Calculated properties

r2SCAN with HSE06 band edges gives a vacant indium site in AgInW2O8 (P2/c) a ZPL energy for electron capture by the -2 charge state of 2.17 eV, a relaxation energy for electron capture in charge state -2 of 0.58 eV, an avg. phonon energy (e⁻ capture at q = -2) of 70 meV, a lower bound on the HR factor for electron capture at charge -2 of 8.3, a classical barrier for electron capture by multiphonon emission at a center of charge -2 of 1.10 eV and a peak photon energy emitted if electron capture by the -2 charge state is radiative of 1.59 eV.
r2SCAN with HSE06 band edges gives Sn on In's site in InVO4 (Cmcm) an E_ZPL (hole capture, initial charge 0) of 3.81 eV, a relaxation energy for hole capture in charge state 0 of 0.43 eV, a mean energy of the phonons coupled to hole capture by a centre of charge 0 of 82 meV, a lower bound to the Huang-Rhys S factor for hole capture at a centre in charge state 0 of 5.3, a classical barrier for nonradiative hole capture in charge state 0 of 6.54 eV and an emission peak energy for radiative hole capture in charge state 0 of 3.37 eV.
r2SCAN with HSE06 band edges predicts that a vacant niobium site in SnNb2O6 (C2/c) has a ZPL energy for electron capture by the 0 charge state of 1.79 eV, a relaxation energy for electron capture in charge state 0 of 0.81 eV, an avg. phonon energy (e⁻ capture at q = 0) of 52 meV, a lower bound on the HR factor for electron capture at charge 0 of 15.6, a classical barrier for electron capture by multiphonon emission at a center of charge 0 of 0.29 eV and a peak photon energy emitted if electron capture by the 0 charge state is radiative of 0.98 eV.
DD-RSH-CAM predicts that a tungsten-for-tantalum substitution in wolframite-type ScTaO4 (P2/c) has an E_ZPL (hole capture, initial charge 0) of 4.44 eV, a relaxation energy for hole capture in charge state 0 of 1.17 eV, a mean energy of the phonons coupled to hole capture by a centre of charge 0 of 88 meV, a lower bound to the Huang-Rhys S factor for hole capture at a centre in charge state 0 of 13.3, a classical barrier for nonradiative hole capture in charge state 0 of 2.27 eV and an emission peak energy for radiative hole capture in charge state 0 of 3.26 eV.
r2SCAN with HSE06 band edges predicts that a carbon-for-oxygen substitution in beta-SnB4O7 (4b site (0.22, 0.87, 0.27)) (remark: further charges may be stable) has a ZPL energy for electron capture by the -1 charge state of 2.44 eV, a relaxation energy for electron capture in charge state -1 of 1.52 eV, an avg. phonon energy (e⁻ capture at q = -1) of 75 meV, a classical barrier for electron capture by multiphonon emission at a center of charge -1 of 0.14 eV, a peak photon energy emitted if electron capture by the -1 charge state is radiative of 0.92 eV and a full width at half maximum of the emission band at 300 K for electron capture at charge -1 of 0.84 eV.
r2SCAN+rVV10 with HSE06 band edges gives interstitial hydrogen in PtS2 (R-3m) an E_ZPL (hole capture, initial charge 0) of 1.39 eV, a relaxation energy for hole capture in charge state 0 of 0.72 eV, an emission peak energy for radiative hole capture in charge state 0 of 0.67 eV and a full width at half maximum of the emission band at 300 K for hole capture at charge 0 of 0.47 eV.
r2SCAN with HSE06 band edges gives a manganese-for-zinc substitution in ZnTa2O6 (Pbcn) a ZPL energy for electron capture by the +2 charge state of 2.47 eV, a relaxation energy for electron capture in charge state +2 of 1.14 eV, an avg. phonon energy (e⁻ capture at q = +2) of 74 meV, a lower bound on the HR factor for electron capture at charge +2 of 15.5, a classical barrier for electron capture by multiphonon emission at a center of charge +2 of 0.38 eV and a peak photon energy emitted if electron capture by the +2 charge state is radiative of 1.32 eV.
r2SCAN with HSE06 band edges predicts that a vacant fluorine site in K5Y2Si4O13F (P21/m) (remark: further charges may be stable) has an E_ZPL (hole capture, initial charge 0) of 4.15 eV, a mean energy of the phonons coupled to hole capture by a centre of charge 0 of 56 meV and an emission peak energy for radiative hole capture in charge state 0 of 3.12 eV.
r2SCAN with HSE06 band edges gives a nitrogen-for-oxygen substitution in HfSnSi2O7 (C2) (2b site (0, 0.63, 0.5)) (remark: further charges may be stable) a ZPL energy for electron capture by the 0 charge state of 2.78 eV, a relaxation energy for electron capture in charge state 0 of 1.24 eV, an avg. phonon energy (e⁻ capture at q = 0) of 67 meV, a classical barrier for electron capture by multiphonon emission at a center of charge 0 of 0.48 eV, a peak photon energy emitted if electron capture by the 0 charge state is radiative of 1.54 eV and a full width at half maximum of the emission band at 300 K for electron capture at charge 0 of 0.73 eV.
r2SCAN with HSE06 band edges gives a niobium-for-tin substitution in BiSnSbO6 (P312) (remark: further charges may be stable) an E_ZPL (hole capture, initial charge 0) of 2.48 eV, a relaxation energy for hole capture in charge state 0 of 0.80 eV, a mean energy of the phonons coupled to hole capture by a centre of charge 0 of 68 meV, a lower bound to the Huang-Rhys S factor for hole capture at a centre in charge state 0 of 11.7 and an emission peak energy for radiative hole capture in charge state 0 of 1.69 eV.
r2SCAN+rVV10 with HSE06 band edges predicts that Cd vacancy in Cd2TeSe (I-42d) has a ZPL energy for electron capture by the -1 charge state of 0.82 eV, a relaxation energy for electron capture in charge state -1 of 0.41 eV, an avg. phonon energy (e⁻ capture at q = -1) of 11 meV, a lower bound on the HR factor for electron capture at charge -1 of 38.2, a classical barrier for electron capture by multiphonon emission at a center of charge -1 of 0.10 eV and a peak photon energy emitted if electron capture by the -1 charge state is radiative of 0.41 eV.
r2SCAN+rVV10 with HSE06 band edges predicts that interstitial S in Bi2Se2S (Pnma) has an E_ZPL (hole capture, initial charge +1) of 0.87 eV and a classical barrier for nonradiative hole capture in charge state +1 of 0.05 eV.
r2SCAN with HSE06 band edges predicts that Ge on Mg's site in MgGeTeO6 (P-31c) (remark: further charges may be stable) has an E_ZPL (hole capture, initial charge 0) of 2.98 eV, a relaxation energy for hole capture in charge state 0 of 0.92 eV, a mean energy of the phonons coupled to hole capture by a centre of charge 0 of 69 meV, a lower bound to the Huang-Rhys S factor for hole capture at a centre in charge state 0 of 13.3, a classical barrier for nonradiative hole capture in charge state 0 of 1.17 eV and an emission peak energy for radiative hole capture in charge state 0 of 2.07 eV.
r2SCAN+rVV10 with HSE06 band edges predicts that a magnesium-for-gallium substitution in CaGa2Se4 (I422) (remark: further charges may be stable) has a ZPL energy for electron capture by the 0 charge state of 2.13 eV, a relaxation energy for electron capture in charge state 0 of 0.51 eV, an avg. phonon energy (e⁻ capture at q = 0) of 20 meV, a lower bound on the HR factor for electron capture at charge 0 of 25.9, a classical barrier for electron capture by multiphonon emission at a center of charge 0 of 1.30 eV and a peak photon energy emitted if electron capture by the 0 charge state is radiative of 1.63 eV.
r2SCAN+rVV10 with HSE06 band edges predicts that interstitial antimony in ordered Ga0.5Al0.5Sb (I-42d) has a ZPL energy for electron capture by the 0 charge state of 0.83 eV, a relaxation energy for electron capture in charge state 0 of 0.12 eV, an avg. phonon energy (e⁻ capture at q = 0) of 24 meV, a lower bound on the HR factor for electron capture at charge 0 of 5.2, a classical barrier for electron capture by multiphonon emission at a center of charge 0 of 1.00 eV and a peak photon energy emitted if electron capture by the 0 charge state is radiative of 0.71 eV.
r2SCAN with HSE06 band edges predicts that C on Sb's site in Ca3SbBO3 (P63/mmc) has a ZPL energy for electron capture by the 0 charge state of 1.57 eV, a relaxation energy for electron capture in charge state 0 of 0.65 eV, an avg. phonon energy (e⁻ capture at q = 0) of 39 meV, a lower bound on the HR factor for electron capture at charge 0 of 16.6, a classical barrier for electron capture by multiphonon emission at a center of charge 0 of 0.32 eV and a peak photon energy emitted if electron capture by the 0 charge state is radiative of 0.91 eV.
r2SCAN with HSE06 band edges predicts that a nitrogen-for-sulfur substitution in KNaS (Pnma) has an E_ZPL (hole capture, initial charge -1) of 2.86 eV, a relaxation energy for hole capture in charge state -1 of 0.63 eV, a mean energy of the phonons coupled to hole capture by a centre of charge -1 of 27 meV, a lower bound to the Huang-Rhys S factor for hole capture at a centre in charge state -1 of 23.8, a classical barrier for nonradiative hole capture in charge state -1 of 1.95 eV and an emission peak energy for radiative hole capture in charge state -1 of 2.22 eV.
r2SCAN+rVV10 with HSE06 band edges predicts that a chlorine-for-oxygen substitution in shcherbinaite (V2O5) (4e site (0.25, 0.1, 0.49)) (remark: further charges may be stable) has an E_ZPL (hole capture, initial charge 0) of 2.72 eV, a relaxation energy for hole capture in charge state 0 of 0.50 eV, a mean energy of the phonons coupled to hole capture by a centre of charge 0 of 89 meV, a lower bound to the Huang-Rhys S factor for hole capture at a centre in charge state 0 of 5.6, a classical barrier for nonradiative hole capture in charge state 0 of 2.50 eV and an emission peak energy for radiative hole capture in charge state 0 of 2.22 eV.
r2SCAN with HSE06 band edges predicts that a nitrogen-for-oxygen substitution in Hf3GeO8 (P-43m) (4e site (0.2, 0.2, 0.2)) (remark: further charges may be stable) has a ZPL energy for electron capture by the 0 charge state of 4.48 eV, a relaxation energy for electron capture in charge state 0 of 1.17 eV, an avg. phonon energy (e⁻ capture at q = 0) of 56 meV, a lower bound on the HR factor for electron capture at charge 0 of 20.9 and a peak photon energy emitted if electron capture by the 0 charge state is radiative of 3.32 eV.
r2SCAN with HSE06 band edges predicts that interstitial hydrogen in SiN2 (Pa-3) has a ZPL energy for electron capture by the +1 charge state of 3.98 eV and a relaxation energy for electron capture in charge state +1 of 3.41 eV.
r2SCAN with HSE06 band edges gives a vacant magnesium site in MgGeN2 (Cm) (site 2a: 0.25 0 0.75) (remark: further charges may be stable) a ZPL energy for electron capture by the -1 charge state of 0.94 eV, a relaxation energy for electron capture in charge state -1 of 0.58 eV, an avg. phonon energy (e⁻ capture at q = -1) of 67 meV, a lower bound on the HR factor for electron capture at charge -1 of 8.6 and a classical barrier for electron capture by multiphonon emission at a center of charge -1 of 0.05 eV.
r2SCAN+rVV10 with HSE06 band edges predicts that an antimony antisite on the copper site in chalcostibite CuSbS2 (Pnma) (remark: further charges may be stable) has an E_ZPL (hole capture, initial charge 0) of 0.92 eV, a relaxation energy for hole capture in charge state 0 of 0.20 eV, a mean energy of the phonons coupled to hole capture by a centre of charge 0 of 22 meV, a lower bound to the Huang-Rhys S factor for hole capture at a centre in charge state 0 of 9.1, a classical barrier for nonradiative hole capture in charge state 0 of 0.67 eV and an emission peak energy for radiative hole capture in charge state 0 of 0.73 eV.
r2SCAN with HSE06 band edges gives Na vacancy in Na4AgF5 (Immm) (site 4i at 0 0 0.4) (remark: further charges may be stable; Its formation energy is below zero at every Fermi level, so either the crystal takes up this defect in bulk, or a competing phase that would limit it isn't listed) a ZPL energy for electron capture by the 0 charge state of 1.85 eV, a relaxation energy for electron capture in charge state 0 of 1.57 eV, an avg. phonon energy (e⁻ capture at q = 0) of 44 meV, a lower bound on the HR factor for electron capture at charge 0 of 35.3 and a classical barrier for electron capture by multiphonon emission at a center of charge 0 of 0.01 eV.
r2SCAN+rVV10 with HSE06 band edges predicts that a vacant iodine site in BiI3 (P-31m) (remark: further charges may be stable) has an E_ZPL (hole capture, initial charge -1) of 1.61 eV, a relaxation energy for hole capture in charge state -1 of 0.56 eV, a mean energy of the phonons coupled to hole capture by a centre of charge -1 of 9 meV, a lower bound to the Huang-Rhys S factor for hole capture at a centre in charge state -1 of 62.0, a classical barrier for nonradiative hole capture in charge state -1 of 0.49 eV and an emission peak energy for radiative hole capture in charge state -1 of 1.05 eV.